Calculated properties

compound & space group & method & result \\
\hline
InTe & C2/m, monoclinic & r²SCAN+rVV10 & electron mass 5° off the c-axis 0.28 m0; m$_e$* perpendicular to that axis 0.15 m0 \\
ordered PbTe$_{0.5}$Se$_{0.25}$S$_{0.25}$ & P2/m, monoclinic & r²SCAN+rVV10 & electron effective mass perpendicular to the ab plane 0.16 m0; electron mass parallel to the b-axis 0.19 m0; electron mass parallel to the a-axis 0.20 m0 \\
Cs$_2$MgSnS$_4$ & I$\bar{4}$, tetragonal & r²SCAN+rVV10 & effective mass of conduction electrons within the a–b plane 0.53 m0; electron effective mass along c 0.65 m0 \\
YMgInCl$_6$ & P$\bar{3}$1c, trigonal & r²SCAN+rVV10 & effective mass of conduction electrons within the a–b plane 2.9 m0; electron effective mass along c 2.5 m0 \\
InGa$_2$F$_9$ & P321, trigonal & r²SCAN & effective mass of conduction electrons within the a–b plane 0.55 m0; electron effective mass along c 0.49 m0 \\
Zn$_3$(PO$_4$)$_2$·8H$_2$O & C2/m, monoclinic & r²SCAN+rVV10 & electron effective mass along a direction 28° from [101] 0.44 m0; m$_e$* perpendicular to that axis 0.45 m0 \\
SrAlF$_5$ & P2$_1$/c, monoclinic & r²SCAN & effective mass of electrons at an angle of 6° to the normal of the (100) plane 0.54 m0; electron mass parallel to the b-axis 0.55 m0; electron mass 6° off the c-axis 0.56 m0 \\
RuAsTe & P2$_1$/c, monoclinic & r²SCAN & effective mass of electrons at an angle of 5° to the normal of the (100) plane 0.82 m0; electron mass parallel to the b-axis 2.5 m0; electron mass 5° off the c-axis 3.1 m0 \\
SrPt(PO$_4$)$_2$ & C2/m, monoclinic & r²SCAN & electron mass parallel to the b-axis 0.82 m0; electron effective mass along a direction 3° from [10$\bar{1}$] 4.4 m0; conduction-band effective mass along the [101] axis 23 m0 \\
Mg30NiAlO32 & P4/mmm & r²SCAN+U & effective mass of conduction electrons within the a–b plane 0.38 m0; electron effective mass along c 0.39 m0 \\
SeICl & P1, triclinic & r²SCAN+rVV10 & electron effective mass along a direction 19° from [1$\bar{1}$1] 0.36 m0; electron effective mass along a direction 7° from [10$\bar{1}$] 0.67 m0; electron effective mass along a direction 4° from [111] 15 m0 \\
CsRa$_2$Cr$_2$F$_{11}$ & I4/mmm, tetragonal & r²SCAN+U & effective mass of conduction electrons within the a–b plane 9.9 m0; electron effective mass along c 3.4 m0 \\
HoB$_{12}$H$_{12}$ & C2/c, monoclinic & r²SCAN & electron mass parallel to the b-axis 1.1 m0; effective mass of electrons at an angle of 16° to the normal of the (100) plane 1.8 m0; electron mass 16° off the c-axis 3.2 m0 \\
SrTmInBr6 & P-31c & r²SCAN+rVV10 & effective mass of conduction electrons within the a–b plane 1.5 m0; electron effective mass along c 0.90 m0 \\
AlSeBr$_7$ & Pc, monoclinic & r²SCAN+rVV10 & electron mass parallel to the b-axis 1.5 m0; electron mass parallel to the a-axis 1.8 m0 \\
C$_3$H$_8$ClNO$_2$ & P2$_1$2$_1$2$_1$, orthorhombic & r²SCAN+rVV10 & electron mass parallel to the a-axis 6.7 m0; electron effective mass along c 14 m0 \\
Na2Ba3PaS6 & C2/m & r²SCAN+rVV10 & electron effective mass m$_e$* at 4° from a 0.58 m0; electron mass parallel to the b-axis 0.85 m0; electron effective mass m$_e$* at 4° from the (001) normal 0.89 m0 \\
KNaWS4 & P21/m & r²SCAN+rVV10 & electron mass parallel to the b-axis 0.57 m0; conduction-band effective mass along the [10$\bar{1}$] axis 1.2 m0; electron effective mass along a direction 15° from [101] 2.1 m0 \\
CsAgBr$_2$ & P4/nmm, tetragonal & r²SCAN+rVV10 & effective mass of conduction electrons within the a–b plane 0.27 m0; electron effective mass along c 0.36 m0 \\
Mn3Nb6O11 & P-3m1 & r²SCAN+U & effective mass of conduction electrons within the a–b plane 1.5 m0; electron effective mass along c 1.7 m0 \\
RbKNiBr$_4$ & P2$_1$/m, monoclinic & r²SCAN+U+rVV10 & electron mass parallel to the b-axis 34 m0 \\
CuMnFeO$_4$ & P4$_1$22, tetragonal & r²SCAN+U & effective mass of conduction electrons within the a–b plane 4.5 m0; electron effective mass along c 0.98 m0 \\
Tl$_3$TbAc$_2$Te$_6$ & C2/m, monoclinic & r²SCAN+rVV10 & electron effective mass m$_e$* at 4° from a 0.38 m0; electron mass parallel to the b-axis 0.82 m0; electron effective mass m$_e$* at 4° from the (001) normal 1.3 m0 \\
KBi(C2O4)2·5H2O & Fdd2 & r²SCAN+rVV10 & electron effective mass along c 4.6 m0; electron mass parallel to the b-axis 6.8 m0; electron mass parallel to the a-axis 23 m0 \\
K(H$_2$SO$_4$)(HSO$_4$) & P2$_1$/c, monoclinic & r²SCAN & electron effective mass perpendicular to the ab plane 0.55 m0; electron mass parallel to the b-axis 0.58 m0; electron mass parallel to the a-axis 0.60 m0 \\
C$_{10}$H$_{14}$N$_8$O$_2$ & P$\bar{1}$, triclinic & r²SCAN+rVV10 & electron mass 14° off the c-axis 1.1 m0; electron effective mass along a direction 15° from [110] 1.7 m0; electron effective mass along a direction 15° from [1$\bar{1}$0] 2.9 m0 \\
Cs$_3$ScAs$_2$ & Ibam, orthorhombic & r²SCAN+rVV10 & electron mass parallel to the a-axis 0.45 m0; electron mass parallel to the b-axis 0.55 m0; electron effective mass along c 0.71 m0 \\
FeP$_2$TeO$_8$ & P$\bar{1}$, triclinic & r²SCAN+U & effective mass of electrons at an angle of 3° to the normal of the (100) plane 1.2 m0; electron effective mass along a direction 13° from [011] 2.9 m0; electron effective mass along a direction 6° from [01$\bar{1}$] 14 m0 \\
AgP$_{10}$ & P$\bar{1}$, triclinic & r²SCAN+rVV10 & electron effective mass along a direction 4° from [01$\bar{1}$] 0.45 m0; electron effective mass along a direction 10° from [011] 1.4 m0; electron effective mass m$_e$* at 3° from a 2.9 m0 \\
C$_{38}$H$_{38}$O$_4$ & P$\bar{1}$, triclinic & r²SCAN+rVV10 & electron effective mass m$_e$* at 17° from a 0.82 m0; electron effective mass along a direction 20° from [11$\bar{1}$] 2.1 m0; electron effective mass along a direction 16° from [011] 7.3 m0 \\
AgOsCl$_5$ & C2/c, monoclinic & r²SCAN+rVV10 & electron effective mass m$_e$* at 5° from the (001) normal 8.3 m0; electron mass parallel to the b-axis 16 m0; electron effective mass m$_e$* at 5° from a 19 m0 \\
Rb$_2$HfH$_6$ & Ama2, orthorhombic & r²SCAN & electron mass parallel to the a-axis 0.84 m0; electron mass parallel to the b-axis 1.0 m0; electron effective mass along c 3.0 m0 \\